Simulation summary

r2SCAN run on ScNiZn5 [P4/mmm] finished: per-atom electron population of the occupied Sc(3d) states = 2.4, occupied Sc 3d band center relative to the Fermi level = -1.68 eV, per-atom electron population of the occupied Ni(3d) states = 9.1, occupied Ni 3d band center relative to the Fermi level = -1.78 eV, per-atom electron population of the occupied Zn(3d) states = 10, occupied Zn 3d band center relative to the Fermi level = -7.22 eV